Computed values

- stannite CdCu2GeSe4, copper vacancy defect, at the defect's most favorable μ limit: r2SCAN with HSE06 band edges formation energy with Fermi level at valence band top (charge 0) 0.64 eV, formation energy with Fermi level at valence band top (charge -1) 0.69 eV
- Zr4GeP (space group P4/mcc): r²SCAN unscreened plasma energy of free electrons 3.32 eV, least unscreened plasma energy over polarisations 1.86 eV, lowest plasmon 17.73 eV, sunlight absorbed by an opaque piece 44 %, daylight through a 10 nm film 24 %, width of hyperbolic range 0.00 eV